r2SCAN+rVV10 run on 27R-SiC (112̄3) surface (remark: may be polar) finished: surface energy σ = 3.5 J/m² [lab value: SiC (phase not stated): mean surface energy = 2.8 J/m² (ceramic)]